DFT results

Compound; Space group; Theory; Result
orthorhombic Ca₅Sb₂Te₂; Cmce; r2SCAN+rVV10; "unit cell volume 1118 Å³; number of formula units Z 4"
triclinic BiBr₂I₄Li₂Tl; P1; PBEsol+D3(BJ); cell volume (10 atoms) 335.6 Å³
tetragonal AlCu₂In₃Y₆; I4mm; r2SCAN+SOC; "cell volume V 579.1 Å³; number of formula units Z 2"
trigonal HKNaP; P3m1; DFT (LDA); "unit cell volume 83.50 Å³; number of atoms in the cell 4"
trigonal AcO₆ScSe; P312; optB88-vdW; "unit cell volume 126.4 Å³; number of formula units Z 1"
tetragonal Fe₅Ir; P4/mmm; DFT-PBEsol; "volume of the unit cell 68.99 Å³; number of atoms in the cell 6"
cubic CTi₂; -; rMS-RPBEl; "unit cell volume 645.5 Å³; number of atoms in the cell 48; volume per atom 13.45 Å³"
SbTaO4; Cmc21; DFT-r2SCAN; unit cell volume (24 atoms) 331.9 Å³
orthorhombic Al₃CoIr₂Rh₃Ti₃; Imm2; DFT-r2SCAN; unit-cell volume (24 atoms) 331.2 Å³
trigonal Au₂LaP₂Sr; P3̄m1; DFT (LDA); "volume of the conventional unit cell 130.0 Å³; number of atoms in the cell 6"
rhombohedral GeSe; -; r2SCAN+D4; volume of the conventional unit cell (hexagonal axes, 6 atoms) 139.4 Å³
tetragonal FO₂Sb; P4/mmm; rSCAN; cell volume (4 atoms) 58.17 Å³
NbSSe; P-3m1; GFN1-xTB (tight binding); "volume of the conventional unit cell 102.3 Å³; number of atoms in the cell 6"
rhombohedral Ir₂Li₅Mg₂Tm; R3̄m; DFT-PBE; volume of the conventional unit cell (hexagonal axes, Z = 3) 541.8 Å³
Cd2Cr3IrS8; R-3m; DFT-r2SCAN; "unit cell volume (hexagonal axes, 42 atoms) 811.4 Å³; volume per atom 19.32 Å³"
hexagonal PtSnY; P6̄2m; DFT-r2SCAN; "volume of the conventional unit cell 194.8 Å³; number of formula units Z 3"